DFT results

| Compound | Space group | Method | Remark | Result |
|---|---|---|---|---|
| Fe3CoMn2 | C2/m, no. 12 | DFT (PBEsol) | doubtful | cell volume (Z = 2) 124.2 Å³; volume per atom 10.35 Å³ |
| Hf2ZrC | C2/m, no. 12 | r2SCAN meta-GGA | - | cell volume 148.3 Å³; number of formula units Z 2 |
| Tl4BiSc3Te8 | R-3m | r²SCAN+rVV10 | - | cell volume (hexagonal axes) 1543 Å³; number of formula units Z 3; volume per atom 32.15 Å³ |
| Ag3AlGa2Se6 | P31m | DFT (PBEsol) | - | cell volume 254.2 Å³; number of atoms in the cell 12 |
| zirconium silicate | P21, no. 4 | DFT (PBE) | - | cell volume 123.2 Å³; number of atoms in the cell 12 |
| SrCdInBi2 | R-3m, no. 166 | r2SCAN meta-GGA | - | cell volume (hexagonal axes) 1037 Å³; number of formula units Z 6; volume per atom 34.58 Å³ |
| MnPd2F8 | C2/c, no. 15 | r²SCAN+U | - | cell volume (Z = 4) 609.8 Å³ |
| Sc2GaN3 | Immm, no. 71 | r2SCAN meta-GGA | - | cell volume 130.3 Å³; number of atoms in the cell 12 |
| TiPt2Al5 | I4/mmm, no. 139 | HSE12 | - | cell volume (16 atoms) 240.9 Å³ |
| BaMgSe2 | R-3m, no. 166 | r2SCAN meta-GGA | - | cell volume (hexagonal axes, 12 atoms) 334.7 Å³ |
| GeSn3O8 | C2/m, no. 12 | DFT (PBEsol) | - | cell volume 275.4 Å³; number of formula units Z 2 |
| vanadium diphosphide | C2/m, no. 12 | r2SCAN meta-GGA | - | cell volume 163.5 Å³; number of atoms in the cell 12 |
| SrFeCuAs2 | I-4m2, no. 119 | r2SCAN meta-GGA | - | cell volume 198.8 Å³; number of formula units Z 2 |
| BaPdBi | P63/mmc, no. 194 | r2SCAN meta-GGA | - | cell volume 191.0 Å³; number of atoms in the cell 6; volume per atom 31.84 Å³ |
| SrCaPd2O6 | Amm2, no. 38 | DFT-LDA | - | cell volume 224.8 Å³; number of formula units Z 2; volume per atom 11.24 Å³ |
| InMo3O3 | C2/m, no. 12 | r2SCAN meta-GGA | - | cell volume (Z = 4) 407.4 Å³ |
| TiS | P-6m2 | GFN1-xTB (tight binding) | - | cell volume (Z = 1) 31.32 Å³ |
| KLiSe | P4/nmm, no. 129 | WC | - | cell volume 144.0 Å³; number of atoms in the cell 6 |
| AgCuTl2S4 | I-42m, no. 121 | DFT (PBEsol) | - | cell volume 372.4 Å³; number of atoms in the cell 16; volume per atom 23.28 Å³ |
| Ge3Si2C3 | P3m1 | DFT (PBE) | - | cell volume 112.5 Å³; number of formula units Z 1 |
| TaNbN2 | Pc | RPBE | - | cell volume 88.74 Å³; number of formula units Z 2 |
| In2Al3P4As | Imm2, no. 44 | PET-OMat-S (machine-learned potential) | - | cell volume 467.4 Å³; number of formula units Z 2 |
| Al3SiCN3 | Pm, no. 6 | PET-OMat-S (machine-learned potential) | - | cell volume (Z = 1) 84.95 Å³ |
| ScGe2 | Cmcm | PET-OMAD-S (machine-learned potential) | - | cell volume 212.8 Å³; number of formula units Z 4 |